PBEsol predicts that K7CN2 [C2/m] has a total magnetic moment per formula unit of 0.00 μ_B.

r2SCAN+rVV10 gives NbTlO2F2 [Cm] a magnetic moment of 0.00 μB per formula unit.